formula & symmetry & theory & result \\
\hline
tetragonal RbScNiN$_2$ & P-4m2 & DFT (PBE) & unit cell volume 94.28 Å³; number of atoms in the cell 5 \\
GeScSbSe4 & I-4m2 & DFT (PBEsol) & unit cell volume (14 atoms) 339.4 Å³ \\